First-principles data

| Compound | Space group | Theory | Result |
|---|---|---|---|
| RbH₂PO₃ | P2₁/c | r²SCAN | unit-cell volume 803.0 Å³; number of atoms in the cell 56; volume per atom 14.34 Å³ |
| Al₃Ga₃As₂Sb₄ | C222 | HSE12s | unit-cell volume (Z = 2) 518.2 Å³ |
| Na₂Li₂OTe | R3m | MACE-MPA-0 (machine-learned potential) | unit-cell volume (hexagonal axes, 18 atoms) 359.6 Å³ |
| KBi2 | Fd-3m | LDA | unit-cell volume 831.6 Å³; number of formula units Z 8 |
| blue gold (AuIn₂) | - | BEEF-vdW | unit-cell volume 315.4 Å³; number of formula units Z 4 |
| Co₄GeSi₃ | Pm | PET-OMat-S (machine-learned potential) | unit-cell volume 96.96 Å³; number of formula units Z 1 |
| CaHe2TiF6 | Fm-3m | r2SCAN+D3(BJ) | unit-cell volume 557.6 Å³; number of atoms in the cell 40 |
| Mo2SeCl2 | Cmcm | r2SCAN+rVV10 | unit-cell volume 1362 Å³; number of formula units Z 12 |
| gamma′-TaCo₃ | - | PET-MAD-S 1.6 (machine-learned potential) | unit-cell volume 46.72 Å³; number of formula units Z 1 |
| GaMoO2 | P-1 | r²SCAN | unit-cell volume (Z = 12) 568.3 Å³; volume per atom 11.84 Å³ |
| V2Mn3Ga | Cmmm | r²SCAN | unit-cell volume (12 atoms) 164.3 Å³; volume per atom 13.69 Å³ |
| Mn₅AgGe₄ | Amm2 | r²SCAN | unit-cell volume (160 atoms) 2651 Å³ |
| PbCdSeTe | R3m | PBEsol | unit-cell volume (hexagonal axes, Z = 3) 328.9 Å³ |
| Sb₇As | Fmm2 | r2SCAN+D3(BJ) | unit-cell volume (32 atoms) 937.6 Å³ |
| CoAl₂ | Fm3̄m | PBEsol | unit-cell volume (12 atoms) 176.0 Å³ |
| Y₂SiO₄Te | Pbcm | r²SCAN | unit-cell volume (32 atoms) 472.3 Å³ |
| C4H24Cl2N8NiO8Te4 | P-1 | rVV10 | unit-cell volume 560.1 Å³; number of formula units Z 1; volume per atom 10.98 Å³ |
| SrIn₂N₂ | R3̄m | r²SCAN | unit-cell volume (hexagonal axes) 264.1 Å³; number of formula units Z 3; volume per atom 17.61 Å³ |
| In₅AlP₄Sb₂ | Cm | SOGGA | unit-cell volume (24 atoms) 650.5 Å³ |
| PtI2 | P41212 | r2SCAN+rVV10 | unit-cell volume (Z = 4) 383.8 Å³ |
| Tl2CdF4 | P-3m1 | r2SCAN+rVV10 | unit-cell volume (7 atoms) 128.8 Å³; volume per atom 18.40 Å³ |
| Mg₃Ag₃Zn₂Ga | P6̄2m | r²SCAN | unit-cell volume (9 atoms) 153.7 Å³ |
| BaNi₃FeO₈ | C2/m | r2SCAN+U | unit-cell volume 360.4 Å³; number of atoms in the cell 26; volume per atom 13.86 Å³ |
| La₂CuCoGe₄ | Pm | HSE06 | unit-cell volume (8 atoms) 156.1 Å³ |